Calculations on neutral gallium on the selenium site (site 2 of 2) in GaSe2TeY4 in P2/m, no. 10 (32 atoms per supercell) with PBEsol yield a density of states within about 0.4 eV of the Fermi level of 0.395 states/eV per atom. With r2SCAN, we obtain for a neutral interstitial nitrogen atom in PdY3Zn2 in P4/mmm, no. 123 (24 atoms per supercell) a density of states within about 0.4 eV of the Fermi level of 0.587 states/eV per atom. With r²SCAN-L, we obtain for Ir3NiSi2 in Fmmm a density of states within about 0.4 eV of the Fermi level of 0.615 states/eV per atom. Calculations on Ru6SbTi5 in Immm, no. 71 with HSE06 yield a density of states within about 0.4 eV of the Fermi level of 0.404 states/eV per atom. With r²SCAN+rVV10, we obtain for C8H24Cl2AuN4O8 in P-1 a density of states within about 0.4 eV of the Fermi level of 0.060 states/eV per atom. With PBEsol, we obtain for lanthanum replacing yttrium (8-fold site) in Ge3OY5 in P6_3/mcm, no. 193 (1 out of 20) a density of states within about 0.4 eV of the Fermi level of 0.411 states/eV per atom. Calculations on neutral cobalt on the sulfur site in CoS2Te in R-3m, no. 166 (28 atoms per supercell) with PBEsol yield a density of states within about 0.4 eV of the Fermi level of 0.512 states/eV per atom. With HSE06, we obtain for Ta4ReWMnCr in Pmm2 (1 + 1 superlattice) a density of states within about 0.4 eV of the Fermi level of 0.477 states/eV per atom. With PBEsol, we obtain for Cl substituting for N in RuN2 in Pnnm (1 in 16) a density of states within about 0.4 eV of the Fermi level of 0.414 states/eV per atom. With HSE06, we obtain for AgBi2HgSr2 in P3m1, no. 156 (ε_biax = +1.5% in the (0001) plane, all other strains zero) a density of states within about 0.4 eV of the Fermi level of 0.192 states/eV per atom. Calculations on Al4MoNb3 in Pmm2, no. 25 with PBEsol yield a density of states within about 0.4 eV of the Fermi level of 0.717 states/eV per atom and an energy relative to the I4mm order of -1.540 meV/atom. With vdW-DF3-opt2, we obtain for Cd8Mg in I4/mmm, no. 139 a density of states within about 0.4 eV of the Fermi level of 0.357 states/eV per atom. With HSE06, we obtain for a neutral Sc vacancy (site 1 of 3) in Sc5Sb4Bi in Immm (30-atom cell) a density of states within about 0.4 eV of the Fermi level of 0.253 states/eV per atom. Calculations on Rh4Co in C2/m with HSE06 yield a density of states within about 0.4 eV of the Fermi level of 0.766 states/eV per atom, a spin polarisation near the Fermi level of 0.38 % and a largest spin moment on one atom of 2.396 μB. Calculations on a neutral Ta-on-Nb antisite (6-fold site) in TaNbN2 in P321 (36-atom cell) with HISS yield a density of states within about 0.4 eV of the Fermi level of 0.074 states/eV per atom. Calculations on neutral gallium on the platinum site (site 1 of 3) in Ca2Ga3MnPt4 in P-4m2, no. 115 (30 atoms per supercell) with PBEsol yield a density of states within about 0.4 eV of the Fermi level of 0.501 states/eV per atom, a spin polarisation near the Fermi level of -12.62 %, a net spin moment of the cell of 12.06 μB and a largest spin moment on one atom of 3.702 μB. With HSE12, we obtain for TiTa3V8 in P3m1 a density of states within about 0.4 eV of the Fermi level of 0.907 states/eV per atom. Calculations on C4OZr8 in P-4m2, no. 115 with r2SCAN yield a density of states within about 0.4 eV of the Fermi level of 0.475 states/eV per atom. Calculations on a neutral vacant nitrogen site in N2Ti3Zn in P6_3/mmc, no. 194 (48 atoms per supercell) with r2SCAN yield a density of states within about 0.4 eV of the Fermi level of 0.526 states/eV per atom. With HSE06, we obtain for Mo substituting for Nb in Nb2WCo9 in P4/mmm (1 in 8) a density of states within about 0.4 eV of the Fermi level of 0.483 states/eV per atom. With vdW-DF3-opt1, we obtain for copper replacing palladium (site 1 of 3) in P3Pd4Sr2Zn in P-4m2, no. 115 (1 out of 16) a density of states within about 0.4 eV of the Fermi level of 0.461 states/eV per atom. With PBEsol, we obtain for LiMoOP in Pmma, no. 51 a density of states within about 0.4 eV of the Fermi level of 0.584 states/eV per atom. With HSE06+D3(BJ), we obtain for Se3TeTiZr in Pm, no. 6 a density of states within about 0.4 eV of the Fermi level of 0.180 states/eV per atom. Calculations on STe3Zr2 in Cm, no. 8 with HSE06+D3(BJ) yield a density of states within about 0.4 eV of the Fermi level of 0.122 states/eV per atom. Calculations on Al6MoTi4W in C2/m, no. 12 with PBEsol yield a density of states within about 0.4 eV of the Fermi level of 0.608 states/eV per atom, a shear modulus (Hill average) of 71.71 GPa, a Young's modulus (Hill average) of 184.1 GPa, a Poisson's ratio (Hill average) of 0.283, a longitudinal speed of sound in a polycrystal of 6.452 km/s and a transverse speed of sound in a polycrystal of 3.547 km/s. Calculations on a neutral vacant indium site (9-fold site) in In5La3Ni in P31m, no. 157 (27 atoms per supercell) with TASK yield a density of states within about 0.4 eV of the Fermi level of 0.408 states/eV per atom. Calculations on CuIr2Ti in P4/mmm, no. 123 with MS-PBEl (remark: doubtful: the average over energy may be far from the value at the Fermi level itself, and can even change the other way) yield a density of states within about 0.4 eV of the Fermi level of 0.707 states/eV per atom. With r2SCAN, we obtain for a neutral vacant platinum site (site 5 of 5) in GaPt12Y3 in P4/mmm, no. 123 (32 atoms per supercell) a density of states within about 0.4 eV of the Fermi level of 0.582 states/eV per atom. Calculations on Pd3InSn2Sb6 in R-3 with PBEsol yield a density of states within about 0.4 eV of the Fermi level of 0.514 states/eV per atom. Calculations on BaSrPd4Sn4 in P-1 with r2SCAN yield a density of states within about 0.4 eV of the Fermi level of 0.449 states/eV per atom and a highest zone-centre vibration of the computed cell of 190.0 cm⁻¹. Calculations on GeSc in P2_1/m, no. 11 with rMS-RPBEl yield a density of states within about 0.4 eV of the Fermi level of 0.489 states/eV per atom. Calculations on CuZrF6 in P-3 with mBEEF yield a density of states within about 0.4 eV of the Fermi level of 0.276 states/eV per atom, a spin polarisation near the Fermi level of -100 % and a largest spin moment on one atom of 0.787 μB.